Crystal & Symmetry & Case & Method & Remark & Result \\
\hline
intermetallic Pd$_4$AuSn & C2/m & (110) surface plane, 7.1-Å-thick slab & HSE06 & doubtful & density of states within about 0.2 eV of the Fermi level 0.342 states/eV per atom \\
TiNi6Ga & P4/mmm & on the lattice of CoNi6Ga & PBEsol & - & density of states within about 0.2 eV of the Fermi level 0.747 states/eV per atom \\
Rb₂PdPtO₄ & Amm2 & +1.2% biaxial strain in the (100) plane & r²SCAN & - & density of states within about 0.2 eV of the Fermi level 0.737 states/eV per atom; energy relative to the unstrained cell 0.784 meV/atom; mean in-plane stress, positive in tension 0.708 GPa \\
intermetallic PdAuCu$_3$ & C2/c & - & r²SCAN+rVV10 & - & density of states within about 0.2 eV of the Fermi level 0.288 states/eV per atom \\
Ca$_2$Rh$_3$As (calcium rhodium arsenide) & R$\bar{3}$m & (0001) plane strained biaxially by +1%, remaining dimensions unchanged & HSE12s & - & density of states within about 0.2 eV of the Fermi level 0.396 states/eV per atom; energy relative to the unstrained cell 2.985 meV/atom; mean in-plane stress, positive in tension 2.622 GPa \\
AgCu6Ge & P-6m2 & - & HSE06 & - & density of states within about 0.2 eV of the Fermi level 0.231 states/eV per atom \\
Ta2WRh & Fm-3m & - & MS2 & - & density of states within about 0.2 eV of the Fermi level 0.885 states/eV per atom; mean Fermi velocity 3.773 10⁵ m/s \\
Sc₂IrAgAl₄ & Amm2 & -0.5% biaxial strain in the (010) plane & PBEsol & - & density of states within about 0.2 eV of the Fermi level 0.454 states/eV per atom; energy relative to the unstrained cell 0.548 meV/atom; mean in-plane stress, positive in tension -0.908 GPa \\